First-principles data

Crystal, Symmetry, Theory, Result
Sc8N5, "R-3m, no. 166", r²SCAN, width of hyperbolic range 0.08 eV; mean interband ε2 from 800 to 2500 nm 19
Sc7Si2Te2, "Imm2, no. 44", r²SCAN, net moment 0.00 μB/atom
CrVO4, "Pmn21, no. 31", r2SCAN+U, net moment 0.50 μB/atom
LaPtZn3, "Cmcm, no. 63", r²SCAN, width of hyperbolic range 0.00 eV; mean interband ε2 from 800 to 2500 nm 54
Ca2NiN2, "C2/m, no. 12", r²SCAN, bulk modulus 82 GPa
LuCoGe, "Pnma, no. 62", r²SCAN, mean Bader basin volume (Lu) 14.4 Å³; mean Bader basin volume (Co) 15.4 Å³; mean Bader basin volume (Ge) 20.3 Å³
SrCa4Co2N4, "P4/ncc, no. 130", r²SCAN, mean electron mass 1.50 m_e
K2CuBr4, "P4/mmm, no. 123", r2SCAN+rVV10, elastic constant (C11) 30.5 GPa; elastic constant (C12) 4.3 GPa; elastic constant (C13) 7.4 GPa; elastic constant (C33) 25.5 GPa; elastic constant (C44) 7.3 GPa; elastic constant (C66) 6.2 GPa